DFT results

We ran r2SCAN+rVV10 on hexagonal Ca3BaOCl6 [P63mc, hexagonal] and found that its unit-cell volume (Z = 2) is 511.9 Å³.
We ran LDA on rhombohedral Ca2N (dicalcium nitride) [R-3m, rhombohedral] and found that its unit cell volume (hexagonal axes, 9 atoms) is 200.5 Å³.